Simulation summary

- cubic N4 Ti3 Zr1 in Pm-3m: DFT-r2SCAN superconducting pairing gap 2.4 meV, relative spread of the superconducting gap 31 %, superconducting London penetration depth 36 nm, coherence length 33 nm, electronic specific heat coefficient γ including electron-phonon enhancement 15 mJ/(K² mol of formula units), total density of states at EF (spin up + spin down) 0.42 per eV per atom
- orthorhombic N3 Sc1 Ti2 in Immm: DFT-r2SCAN superconducting pairing gap 0.66 meV, relative spread of the superconducting gap 54 %, superconducting London penetration depth 40 nm, coherence length 130 nm, electronic specific heat coefficient γ including electron-phonon enhancement 7.4 mJ/(K² mol of formula units), total density of states at EF (spin up + spin down) 0.34 per eV per atom
- orthorhombic Ti1 W1 in Amm2: PBEsol + SOC superconducting pairing gap 0.51 meV, relative spread of the superconducting gap 29 %, superconducting London penetration depth 60 nm, coherence length 78 nm, electronic specific heat coefficient γ including electron-phonon enhancement 8.7 mJ/(K² mol of formula units), total density of states at EF (spin up + spin down) 1.15 per eV per atom
- HfTi7N8 in Fm-3m: PBEsol + SOC superconducting pairing gap 1.5 meV, relative spread of the superconducting gap 40 %, superconducting London penetration depth 36 nm, coherence length 54 nm, electronic specific heat coefficient γ including electron-phonon enhancement 26 mJ/(K² mol of formula units), total density of states at EF (spin up + spin down) 0.40 per eV per atom